* vanadium palladium telluride (VPd5Te2) [I4/mmm]: DFT (PBEsol) ΔE_f -0.32 eV/atom
* silver copper sulfide (AgCuS) [Pnma]: DFT (r2SCAN) ΔE_f -0.18 eV/atom
* Ti2V2W3 intermetallic [R-3m]: DFT (r2SCAN) ΔE_f -0.04 eV/atom
* RbSrMg4 intermetallic [F-43m]: WC ΔE_f 0.02 eV/atom